Simulation summary

Cr2SSe3 [Pm] was studied in r²SCAN+rVV10, where its magnetic moment per formula unit equals 4.53 μB. Within r²SCAN, Ni2MnIn [Fm-3m] is found to have a total magnetic moment per formula unit of 4.90 μB. Within PBEsol+SOC, CuGe2MnSc [I-4m2] (remark: another spin order may be lower) is found to have a magnetic moment per formula unit of 2.87 μB. B2BaO6Pb [R-3] was studied in r²SCAN, where its magnetic moment equals 0.00 μB/formula unit. Within LAK, CoNiPt [Imm2] is found to have a net moment of 3.15 μB/formula unit. TaNbCo4 [P-3m1] was studied in r²SCAN+rVV10 (remark: another spin order may be lower), where its net magnetic moment per formula unit equals 7.17 μB. Co10Ni8O36Sr5 [P-1] was studied in r²SCAN+U, where its magnetic moment per formula unit equals 0.00 μB. CdMgSe6Si2 [C2] was studied in r²SCAN, where its total magnetic moment equals 0.00 μB per formula unit. Within r²SCAN, Ti3FePdNi3 [P4mm] (remark: another spin order may be lower) is found to have a total spin moment per formula unit of 6.08 μB. Within r²SCAN, B2HfV2 [I4/mmm] is found to have a magnetic moment of 0.00 μB/formula unit. Within r²SCAN, GaNiSi [P4/nmm] is found to have a magnetic moment of 0.00 μB per formula unit. AgCsF6Ge [P312] was studied in r²SCAN+rVV10, where its magnetic moment per formula unit equals 0.00 μB.